DFT results

When Ag on Zn's site in wurtzite ZnS (P63mc) is calculated with r2SCAN, against HSE06's band edges, the Ag acceptor binding energy measured from the VBM is 0.94 eV and the deepest defect level measured from the nearest band edge is 0.94 eV.